Computed values

According to r2SCAN+rVV10, Bi3NiTe in P2_1/m, #11 has an E_exfol of 32.6 meV/Å², an E_exf per atom of 112 meV/atom, a monolayer density of states at the Fermi level of 0.38 per eV per atom, a work function of the layer of 4.31 eV and a layer thickness between outermost atomic planes of 5.56 Å.
At the r2SCAN+rVV10 level, Sc2S3 (scandium(III) sulfide) in R-3m, #166 shows an E_exfol of 11.4 meV/Å², an E_exf per atom of 27 meV/atom, an exfoliation energy from a more stable stacking of 17.1 meV/Å² and an ionisation energy of the monolayer of 7.39 eV.
According to r2SCAN+rVV10, Sb2Te2S in R-3m, #166 has an E_exfol of 19.7 meV/Å².
At the vdW-DF-cx level, Bi3SbTeSe3S4 in Cm shows an E_exfol of 31.7 meV/Å².
According to r2SCAN+rVV10, NiTa2S4 in P-3m1, #164 has an E_exfol of 25.1 meV/Å².
At the r2SCAN+U+rVV10 level, Co2TiO6Te in P-3, #147 shows an E_exfol of 19.5 meV/Å².
According to r2SCAN+rVV10, NbScS4 in C2/m, #12 has an E_exfol of 20.2 meV/Å², an E_exf per atom of 74 meV/atom, an exfoliation energy from a more stable stacking of 20.7 meV/Å², an ionisation energy of the monolayer of 6.40 eV and an electron affinity (EA) of a single layer of 6.22 eV.
At the r2SCAN+rVV10 level, NpYCl6 in C2, #5 shows an E_exfol of 9.3 meV/Å², an E_exf per atom of 50 meV/atom, an ionisation energy of the monolayer of 5.79 eV and an electron affinity (EA) of a single layer of 3.90 eV.